Calculated properties

## monoclinic HfO2 in P21/c, Hf vacancy
HSE06 results
remark: v_Hf(-4) may not be converged; shallow levels aren't counted
lower limit of the stable charge-state range: -4 e

## monoclinic zirconia, (Ge$_\text{Zr}$ + N$_\text{O}$) complex
HSE06 results
remark: shallow levels aren't counted
lower limit of the stable charge-state range: -3 e